formula, space group, theory, remark, result
KCu2TeCl8, P-1, r²SCAN+U+rVV10, -, total spin moment 0.00 μB per formula unit
monoclinic Zn₂Sn₂AsP₃, "C2, #5", DFT (r2SCAN), -, total spin moment 0.00 μB per formula unit
ZnMn2S4, Fd-3m, DFT (PBEsol), -, net magnetic moment 4.11 μB/formula unit
monoclinic Y₂Fe₉S₈, "C2/m, #12", DFT (r2SCAN), -, total magnetic moment per formula unit 28.00 μB
Li2Cu2IrO6, C2/m, DFT (r2SCAN), -, magnetic moment per formula unit 0.00 μB
orthorhombic NiPd₇Cu₂, "Amm2, #38", hybrid DFT (HSE06), another spin order may be lower, magnetic moment 3.20 μB per formula unit
orthorhombic Ba(BrO₃)Br, "Cmc2₁, #36", DFT (r2SCAN), -, total magnetic moment 0.00 μB per formula unit
monoclinic Ni₄ZnO₅, "C2/m, #12", DFT (PBEsol), not the ground state; doubtful, total spin moment per formula unit 6.88 μB
Sr2Sb2O2S3, C2/m, DFT (r2SCAN), -, magnetic moment per formula unit 0.00 μB
cubic Zr₁₅N₁₆, "Im3̄m, #229", DFT (r2SCAN), -, net magnetic moment 0.00 μB/formula unit
MoCoB, Pnma, DFT (r2SCAN), -, total spin moment 0.00 μB per formula unit
low-temperature covellite (copper monosulfide), -, DFT (PBE), -, magnetic moment per formula unit 0.00 μB
rhombohedral KCl₂F, "R3m, #160", hybrid DFT (HSE06), -, total magnetic moment 0.00 μB/formula unit
monoclinic NdLaBr₄, "C2/m, #12", PBE+D3(BJ), another spin order may be lower, net moment per formula unit 4.25 μB
trigonal tungsten(VI) oxide, "P31m, #157", DFT (r2SCAN), -, total magnetic moment per formula unit 0.00 μB
trigonal Fe₂Co₃Pt, "P3̄m1, #164", WC, another spin order may be lower, net moment per formula unit 10.30 μB
hexagonal FeTe, P63/mmc, hybrid DFT (HSE06), other calculations of this phase find no net moment, total spin moment 2.57 μB/formula unit
orthorhombic NbWSi₄N₈, "Pmma, #51", DFT (r2SCAN), -, net moment per formula unit 0.00 μB
trigonal CaMg₂As₂, "P3̄m1, #164", r²SCAN+rVV10, -, total magnetic moment per formula unit 0.00 μB
orthorhombic ZnVF₇, "Imma, #74", r²SCAN+rVV10, -, total magnetic moment per formula unit 0.00 μB
FePtAl, P63/mmc, DFT (PBEsol), -, total spin moment 2.61 μB/formula unit
triclinic C₁₄H₂₂Cu₃O₁₆S₂, "P1̄, #2", r²SCAN+rVV10, -, magnetic moment per formula unit 0.00 μB
cubic GdScRu₆C₂, "Fm3̄m, #225", DFT (r2SCAN), -, net moment 7.03 μB/formula unit
tetragonal ScFeC₂, "P4/nmm, #129", DFT (r2SCAN), -, M_tot 0.00 μB per formula unit
hexagonal gadolinia, "P6/mmm, #191", DFT (PBEsol), another spin order may be lower, total magnetic moment 14.0 μB per formula unit
MoCoSi, F-43m, RPBE, -, net moment 0.00 μB/formula unit
rhombohedral CoReO₄I, "R3m, #160", DFT (r2SCAN), the magnetic order is undecided, M_tot 0.00 μB per formula unit
trigonal Na₃Nb₂O₄, "P3̄m1, #164", r²SCAN+rVV10, -, M_tot 0.00 μB per formula unit
orthorhombic Rh₃Co₄Pt, "Pmm2, #25", DFT (r2SCAN), another spin order may be lower, magnetic moment 10.88 μB/formula unit
orthorhombic Ti₃NbC₂N₂, "Pmm2, #25", LAK, another spin order may be lower, magnetic moment per formula unit 0.86 μB
rhombohedral Ni₃PtCu₃, "R3m, #160", DFT (PBEsol), another spin order may be lower, magnetic moment 0.85 μB/formula unit
orthorhombic GdCo₂Ni₄Si₄, "Amm2, #38", DFT (r2SCAN), -, total spin moment per formula unit 8.11 μB